Crystal; Symmetry; Method; Result
In2CdF4; I4/mmm; LDA; lowest ω_opt(Γ) (< 0 if imaginary) 62.44 cm⁻¹
Pm-3m KNiF3 (100)/Fd-3m Si (110), coincidence cell 3; -; r²SCAN+rVV10; "separation work 1.22 J/m2; minimum interfacial distance 1.69 Å; interface dipole -0.0228 eV"
MgCrPuO6; P21/c; r²SCAN shifted to the HSE06 gap; "static refractive index n(0) 2.33; ε_∞ 5.43; n at 589 nm 2.52; Δn (long-wavelength limit) 0.342; 589 nm birefringence 0.381; energy at which direct absorption first reaches 1 per micrometre 2.53 eV"
YbCo2; Fd-3m; r²SCAN; "mean onsite force constant of the ytterbium atoms 115 N/m; mean onsite force constant of the cobalt atoms 101 N/m"
Rb2Pu3RuO12; P2; r²SCAN; volume per atom 18 Å³ per atom
C28H22CuN8O6; P-1; r²SCAN+rVV10; "E above hull 209 meV/atom; cohesion energy 5.22 eV per atom; theoretical density 1.74 g/cm³"
Fm-3m NaCl (100)/R-3m NaLuS2 (10-14); -; r²SCAN+rVV10; "separation work 0.772 J/m2; minimum interfacial distance 2.74 Å; interface dipole -0.931 eV"
CoRh2O4; P21/m; r²SCAN+U; volume per atom 10 Å³ per atom